At the r2SCAN meta-GGA level, B<sub>2</sub>BeCaO<sub>5</sub> in #14 shows a strongest infrared line of 1007 cm-1, a strongest infrared line's intensity of 1112 km/mol, a total infrared intensity of 7561 km/mol and a highest polar longitudinal frequency of 1476 cm-1.

According to DFT (PBEsol), BeCu2GeS4 in I-4 has an electron effective mass of 0.38 m_e.